amorphous Al₀.₅₅Y₀.₄Si₀.₀₅O₁.₅₃ by DFT-r2SCAN (remark: a learned potential made the glass) → calculated band gap including tail states 4.192 eV
amorphous Si₀.₃₆Ta₀.₂₉Al₀.₂₇Ti₀.₀₈O₂.₀₁ by DFT-HSE06 (remark: a learned potential made the glass) → calculated band gap including tail states 4.616 eV
amorphous Al₀.₆₉Si₀.₃₁O₁.₆₆ by DFT-HSE06 (remark: a learned potential made the glass) → calculated band gap including tail states 5.393 eV
amorphous Si₀.₈₁Sr₀.₁₃Ta₀.₀₆O₁.₉ by DFT-HSE06 (remark: a learned potential made the glass) → calculated band gap including tail states 5.346 eV
amorphous lanthanum silicon yttrium titanium oxynitride (Si/(La+Si+Y+Ti) = 0.37, Y/(La+Si+Y+Ti) = 0.17, Ti/(La+Si+Y+Ti) = 0.06, N/(N+O) = 0.31) by DFT-r2SCAN (remark: a learned potential made the glass) → calculated band gap including tail states 2.909 eV